DFT results

Boltzmann equation in r2SCAN, with Al's mass set to 69.7 gives chalcopyrite CuAlSe2 (temperature: 300, mass of: Al, mass: 69.7) a share of κ_lat due to interband phonon tunnelling at room temperature (r2SCAN, Boltzmann equation, mass substitution on one element) of 1.65 %, a relative weight of four-phonon processes in the scattering of heat-conducting phonons at room temperature after changing the mass of one atomic species (r2SCAN Boltzmann transport) of 16.3 %, a phonon MFP at 50% κL accumulation at room temperature from the r2SCAN BTE with the atomic mass of one element modified of 268.9 nm, a κph,a (300 K, r2SCAN BTE, modified mass for one atomic species) of 6.85 W m⁻¹ K⁻¹, a b-axis lattice thermal conductivity at room temperature (BTE, r2SCAN) with the atomic mass of one element changed of 6.85 W m⁻¹ K⁻¹ and a c-axis lattice thermal conductivity at room temperature from the Boltzmann transport equation in r2SCAN with the atomic mass of one element altered of 7.69 W m⁻¹ K⁻¹. HSE03 gives calcium aluminum oxide (Ca3AlO) in Pm-3m, no. 221 (+1% strain applied along the [110] axis) a softest optical mode frequency at q = 0 (negative if unstable) of 150.4 1/cm. DFT-r2SCAN gives ScTaRh6 in Fm-3m a main component Vzz of the EFG tensor at Sc of 0.00 ×10²¹ V/m², a main component Vzz of the EFG tensor at Ta of 0.00 ×10²¹ V/m², a main component Vzz of the EFG tensor at Rh of 3.71 ×10²¹ V/m² and an electric field gradient asymmetry η at the rhodium nucleus of 0.93. DFT-r2SCAN gives chalcopyrite MgSnSb2 a temperature coefficient of the conduction band edge at room temperature (fixed lattice) of -0.17 meV/K, a CBM ZPR (fixed lattice) of -12 meV and a fixed-lattice ΔE_CBM(300 K) of -55 meV. DFT-r2SCAN gives Sc6GeAs3S2 in C2/m, no. 12 an orbital-resolved DOS at EF for Sc 3d (eV⁻¹ per Sc atom) of 0.32, an orbital-resolved DOS at EF for Ge 4s (eV⁻¹ per Ge atom) of 0.001, an orbital-resolved DOS at EF for Ge 4p (eV⁻¹ per Ge atom) of 0.17, an orbital-resolved DOS at EF for As 4s (eV⁻¹ per As atom) of 0.001, an orbital-resolved DOS at EF for As 4p (eV⁻¹ per As atom) of 0.064 and an orbital-resolved DOS at EF for S 3p (eV⁻¹ per S atom) of 0.036. r2SCAN+U predicts that the (100) surface of CuNiV4O12 in C2 (ending in 4 O over 2 V and O) has a surface energy σ of 0.48 J m⁻². vdW-DF-cx predicts that Sc2CoGaGe in C2/m (-4.5% uniaxial strain along [100], other dimensions held) has a N(E) within ~0.2 eV of EF of 0.650 states/eV per atom. r2SCAN+U gives cesium silver cerium iodide (Cs2AgCeI6) in Fm-3m, no. 225 an occupied Ce 4f band center relative to the valence band maximum of -0.05 eV, a number of electrons in occupied 5p states per I atom of 5.5 and an occupied I 5p band center relative to the valence band maximum of -1.63 eV. r2SCAN+SOC predicts that Ag2HgSiSeS3 in Cm, no. 8 (remark: The undoped crystal's own electrons and holes change the coefficient by 10 μV/K or more up to 10¹⁸ per cm³ at 600 K and up to 10¹⁹ at 900 K, and the second set's often at heavier doping and lower temperature too. Those values, of which some even have their sign reversed, hang on the gap, and on giving electrons and holes the same relaxation time. r2SCAN usually makes a gap too narrow. HSE06 gives these bands a gap of 1.33 eV) has a thermoelectric power of the undoped crystal at 600 K with density-of-states scattering of -560 μV K⁻¹ and a thermoelectric power of the undoped crystal at 900 K with density-of-states scattering of -369 μV K⁻¹. DFT-r2SCAN gives the La–La complex (La_Hf–La_Hf) in ferroelectric orthorhombic HfO2 an Eb (> 0 is attractive) for La_Hf^{×} + La_Hf^{×} → (La_Hf–La_Hf)^{×} of 0.01 eV and an Eb (> 0 is attractive) for La_Hf′ + La_Hf′ → (La_Hf–La_Hf)′′ of -0.10 eV. DFT-r2SCAN predicts that the Ti-Cu compound TiCu5 in Cmmm, no. 65 has an absorption cross section per particle volume (C_abs/V) for a small sphere immersed in water, 400 to 700 nm of 8.5 μm²/μm³ and an absorption cross section per particle volume (C_abs/V) for a small sphere immersed in water, 700 to 1350 nm of 5.9 μm²/μm³. DFT-r2SCAN predicts that yttrium platinum germanide (Y3PtGe2) in Pnma, no. 62 has a mean Bader atomic volume of yttrium of 17.2 Å³, a mean Bader atomic volume of platinum of 27.4 Å³ and a mean Bader atomic volume of germanium of 30.8 Å³. MACE-MPA-0 (machine-learned potential) predicts that lead tin zinc selenide (Pb5SnZnSe7) in R3m, no. 160 (at a pressure of 3 GPa) has a mean atomic volume of 26.5 A^3/atom. DFT (LDA) gives strontium calcium magnesium oxide (Sr2CaMgO4) in Cmmm, no. 65 (remark: doubtful: it includes the strain energy of another functional's geometry) a ΔE_mix vs. Cmmm Ca3MgO4 and Cmmm Sr3MgO4 of 69.26 meV/atom. DFT-r2SCAN gives Na14Tl in P42/mnm (remark: the magnetic order is undecided) a total magnetic moment per atom of 0.01 μB/atom. DFT-r2SCAN gives KNaTa2O6 in Fm-3m an E_form of -2.90 eV/atom. DFT-PBEsol predicts that Rb4SiO4 in P-1, no. 2 (uniaxial ε_[100] = -3%, ε⊥ = 0) has a strain energy per atom of 3.964 meV/atom and an applied uniaxial stress (σ > 0 for tension) of -2.011 GPa. r2SCAN+U predicts that CrCmO3 in Pnma, no. 62 has an E_form of -3.07 eV/atom. MACE-MPA-0 (machine-learned potential) predicts that BaCa2Y in P4/mmm (remark: doubtful: it relaxed to a cell whose proportions differ from the given one's by over 8%) has a mean atomic volume of 43.2 A^3/atom. vdW-DF-cx predicts that hafnium silicide (Hf3Si) in I4/mmm, no. 139 has an E_form of -0.30 eV/atom. DFT-r2SCAN predicts that hafnium zirconium palladium silicide (Hf2ZrPd4Si4) in Immm, no. 71 has a CIELAB lightness L* of 74, an a* of 3, a b* value of -2 and a C* (CIELAB color) of 3. r2SCAN+rVV10 gives titanium niobium sulfide (TiNb2S6) in P-3m1, no. 164 a shear modulus of elasticity of 32 GPa and a Young's modulus of 78 GPa. DFT-HSE06 gives Ir3Co in I4/mmm a total magnetic moment per atom of 0.68 μB/atom. DFT-HSE06 gives CdGeAsP in I212121, no. 24 a theoretical electronic band gap of 1.06 eV.